Computed values

crystal; space group; system; method; remark; result
Cs3AsSe4; Pnma; -; r2SCAN+rVV10; -; theoretical minimum vertical gap between the valence and conduction bands 1.79 eV
NaCu3Hf2O6; P63/mcm; -; r2SCAN+U; -; "ρ 6.77 g/cm³; E_hull (compound itself excluded from the hull) 30 meV/atom"
Ba2LaSe3; P-3m1; -; r2SCAN+rVV10; -; "mean Bader basin volume V_Bader of Ba 28.0 Å3; mean Bader basin volume V_Bader of La 24.3 Å3; mean Bader basin volume V_Bader of Se 38.8 Å3"
LiScTe4Tl2Zn; R3m; -; HSE06 hybrid DFT; -; theoretical energy gap 0.90 eV
Li4MnS7Si2; Cc; -; r2SCAN meta-GGA; -; "highest spin moment in any atom-centred sphere 4.21 μ_B; energy change from the most favourable altermagnetic order to the most favourable competing order -1.5 meV per magnetic atom"
bismuth orthoborate (BiBO3); P21/c; -; r2SCAN meta-GGA; -; bulk modulus B 62 GPa
CaF2; Pnma; Ca vacancy; r2SCAN with HSE06 band edges; -; "unpaired electron count at charge -1 1; unpaired electron count at charge -2 0.00"
Ba2GaGePt6; R-3m; -; r2SCAN meta-GGA; metallic, and in good metals electrons carry most of the heat; "B/G 3.96; longitudinal acoustic velocity 3.54 km s⁻¹; transverse wave speed cT 1.54 km s⁻¹; average sound velocity 1.74 km s⁻¹; T_Debye 185 K; theoretical minimum κL 0.47 W/m·K"
AcPS; Pnma; -; r2SCAN+rVV10; -; "convex hull distance ΔE_hull 0.0 meV/atom; cohesive energy per atom 5.39 eV per atom; ρ 6.34 g/cm³; ΔHf (incl. SOC) -1.900 eV per atom"
zinc-blende gallium(III) arsenide; -; antimony at the gallium position, Δμ at the growth limit of lowest defect ΔHf; r2SCAN with HSE06 band edges; -; "E_f(q = +2, EF = E_VBM) 0.31 eV; E_f(q = +1, EF = E_VBM) 0.93 eV; E_f(q = 0, EF = E_VBM) 1.97 eV; E_f(q = -1, EF = E_VBM) 3.74 eV; E_f(q = -2, EF = E_VBM) 5.58 eV"
AcMnO6Te; Cc; -; r2SCAN+U; -; "abs(m_spin) on Mn (SOC) 3.36 μ_B; total spin magnetic moment with spin-orbit coupling 4.00 μB per formula unit"
NiSn; P63/mmc; -; r2SCAN meta-GGA; -; "shortest Ni–Ni bond length 2.52 Å; nearest-neighbour bond length d(Ni–Sn) 2.60 Å"
Y2Ti2O7 (100) (Fd-3m) on SrO (100) (Fm-3m); -; -; r2SCAN+rVV10 with HSE06 band edges; -; "ΔEv (Y2Ti2O7 relative to SrO) -0.673 eV; ΔEc (Y2Ti2O7 relative to SrO) -0.946 eV"
Sc2Ni3Cu4; Fmmm; -; r2SCAN meta-GGA; elastically unstable; "stiffness coefficient c11 253 GPa; stiffness coefficient c12 105 GPa; stiffness coefficient c13 69.9 GPa; stiffness coefficient c22 244 GPa; stiffness coefficient c23 95.9 GPa; stiffness coefficient c33 265 GPa"
YCo2AsN; Cmcm; (001) surface, ending in half a plane of YAs over Co; r2SCAN meta-GGA; -; μ_loc (topmost Co atoms) 1.62 μ_B
AuKTe; P63/mmc; -; r2SCAN+rVV10; -; ΔEf -0.74 eV per atom